1. Ge4 Ir3 Mn1 Y2 (space group P-4m2, tetragonal): r²SCAN cell volume per atom 17.9 Å3/atom
2. Ce3 Rb4 S8 Sc1 (space group R-3m, rhombohedral): r2SCAN+rVV10 electron effective mass in the ab plane 0.77 m_e, effective mass of electrons along the crystallographic c axis 1.1 m_e
3. Ag1 Au1 Zr2 (space group Pmma, orthorhombic): r²SCAN bulk modulus K 127 GPa
4. Mg3 Pt2 Rh1 Y3 (space group P-62m, hexagonal): r²SCAN single-crystal elastic constant C11 122 GPa, single-crystal elastic constant C12 69.6 GPa, single-crystal elastic constant C13 75.3 GPa, single-crystal elastic constant C33 119 GPa, single-crystal elastic constant C44 37.6 GPa
5. Rh7 Sb6 Tb4 (space group Im-3m, cubic), (211) surface: r²SCAN work function 3.78 eV
6. Ni2 Sc3 Si3 (space group Cmcm, orthorhombic): r²SCAN ω_p 2.62 eV, √⟨v_F²⟩ 3.69 ×10⁵ m/s, ρ_0λ product 28.0 ×10⁻¹⁶ Ω m², lowest plasma frequency ω_p 1.95 eV, maximum plasma frequency 3.00 eV, resistivity scaling figure of merit ρλ for the best axis 22.8 ×10⁻¹⁶ Ω m²
7. Cd1 Si1 Ti2 (space group R-3m, rhombohedral): LDA cell volume per atom 17.4 Å3/atom
8. film of Sb2Te2Se(0001) on BaGeO3(001): r2SCAN+rVV10 interface separation energy 0.29 J m-2, minimum atom–atom distance between film and substrate 3.08 Å, interface dipole 0.50 eV
9. Ga1 Se1 (space group P-6m2, hexagonal): r2SCAN+rVV10 shear modulus μ 20 GPa, Young's modulus E 49 GPa
10. Al3 Ca3 Nb1 O14 Si2 (space group P321, trigonal): r²SCAN Ca-site V_zz -1.62 ×10²¹ V/m², asymmetry parameter of the electric field gradient at Ca 0.52, magnitude of the Ca quadrupole coupling constant 1.59 MHz, highest zero-field quadrupole resonance frequency of the Ca nuclei 0.332 MHz, Al-site V_zz -1.88 ×10²¹ V/m², asymmetry parameter of the electric field gradient at Al 0.03
11. Ir1 Ni2 W1 (space group Pmmn, orthorhombic): r²SCAN ω_p 3.77 eV, √⟨v_F²⟩ 3.08 ×10⁵ m/s, ρ_0λ product 12.0 ×10⁻¹⁶ Ω m², lowest plasma frequency ω_p 2.85 eV, maximum plasma frequency 4.56 eV, resistivity scaling figure of merit ρλ for the best axis 9.09 ×10⁻¹⁶ Ω m²
12. alpha-Si3N4, vanadium at the silicon position, direct coordinates 0.08 0.51 0, Wyckoff symbol 6c: r2SCAN with HSE06 band edges number of unpaired electrons in the +1 charge state 0.00, number of unpaired electrons in the 0 charge state 1, number of unpaired electrons in the -1 charge state 2, number of unpaired electrons in the -2 charge state 3
13. ordered Mg0.75Zn0.25Se (space group R-3m, rhombohedral): HSE06 theoretical direct gap E_g,dir 2.216 eV
14. CaRu0.25Rh0.75O3 (space group Pnma, orthorhombic), random-alloy phase: r²SCAN cell volume per atom 11.3 Å3/atom
15. Co1 Ga3 Ti4 (space group Pmm2, orthorhombic): PBEsol theoretical E_gap 0.00 eV
16. Ag6 Co1 (space group R-3, rhombohedral): MACE-MPA-0 (machine-learned potential) C44 24.55 GPa, Poisson's ratio (Voigt–Reuss–Hill average) 0.355, speed of sound (longitudinal, polycrystalline) 3.618 km/s, transverse acoustic velocity v_T in polycrystalline form 1.715 km/s, elastic Debye temperature θ_D 223.1 K
17. NaTa3N5 (space group Cmcm): r²SCAN magnetization M 0.00 μB per atom
18. Br2 Cl3 Cs6 F1 (space group C2/m, monoclinic): r2SCAN+rVV10 cell volume per atom 40.6 Å3/atom
19. Bi1 O4 Ru1 (space group Pna2_1, orthorhombic): HSE06 theoretical minimum direct energy gap 1.66 eV
20. Hg3 I3 P1 (space group Pm, monoclinic): r2SCAN+rVV10 convex hull distance ΔE_hull 47 meV per atom, energy of cohesion 1.67 eV/atom, D_calc 7.09 g/cc, heat of formation with spin-orbit effects included -0.224 eV/atom
21. Sn1 Te1 Zr1 (space group P4/nmm, tetragonal), platinum dissolved at low concentration: r²SCAN (remark: it replaces Sn) enthalpy of solution at saturation 1.13 eV, volume difference relative to the pure host -11.7 Å³ per solute atom
22. Bi1 Cu1 O8 W2 (space group P-1, triclinic), Nb_W defect: HSE06 (remark: further charges may be stable) (-/0) acceptor level above the valence band 0.62 eV, (-/0) acceptor level below the conduction band 1.73 eV
23. AgBiMoO5 (space group C2/c): r²SCAN m_e* (DOS) 0.96 m_e, N_C (300 K) 2.4e+19 cm^-3, energy separation between the two lowest conduction bands 0.37 eV, effective mass (holes) 0.48 m_e, density-of-states mass m_d* for holes 3.4 m_e, effective DOS N_v (T = 300 K) 1.5e+20 cm^-3
24. Al2 Ni1 Ti1 (space group P4/mmm, tetragonal): r²SCAN bare conduction-electron plasma energy E_p 4.34 eV, minimum principal-axis bare plasma energy ħω_p,min 4.20 eV, lowest plasmon energy 17.59 eV, plasmonic quality factor −ε_1/ε_2 at 633 nm 0.09, solar-weighted absorptance of an optically thick sample 43 %, T_lum (film thickness 10 nm) 28 %
25. Na1 Nd1 O4 Ti1 (space group P4/nmm, tetragonal): r²SCAN strongest infrared line wavenumber 328 cm⁻¹, integrated intensity of the strongest infrared absorption band 2514 km/mol, sum of infrared (IR) band intensities 7272 km/mol, maximum polar LO phonon wavenumber 913 cm⁻¹
26. K2MnV2O7 (space group P42/mnm): r2SCAN+rVV10 largest atomic magnetic moment 3.88 μ_B, saturation magnetisation μ_0M_s 0.00 T, energy change from FM to the most stable non-FM ordering -3 meV per magnetic atom
27. ordered Sr1.5Ca1.5Ag2Zn (space group C2/m, monoclinic): r²SCAN cell volume per atom 27.2 Å3/atom
28. Na3 Np2 Sc1 Se6 (space group C2/m, monoclinic): r2SCAN+rVV10 Np-projected spin moment magnitude from a calculation with spin-orbit coupling 3.57 μ_B, net μ_spin (SOC) 7.75 μB per formula unit
29. B2 Ce1 Os2 (space group Fddd, orthorhombic): r²SCAN cerium site moment 0.54 μ_B, osmium site moment -0.04 μ_B
30. Cl6 Co1 Cs1 Sb1 (space group P312, trigonal): r2SCAN+U+rVV10 theoretical minimum direct energy gap 2.57 eV, theoretical band gap with SOC 2.55 eV
31. Al3 Hf2 V1 (space group R-3m, rhombohedral): r²SCAN elongation of the Wulff shape 1.08, flatness of the Wulff polyhedron 1, weighted surface energy of the Wulff shape 2.08 J m-2, formation energy of a 5-nanometer particle -0.209 eV/atom, ECS sphericity 0.97
32. Ge1 In1 Ti6 (space group P-6m2, hexagonal): MACE-MPA-0 (machine-learned potential) C11 142.4 GPa, C12 149.4 GPa, C13 86.38 GPa, C33 225.4 GPa, C44 45.89 GPa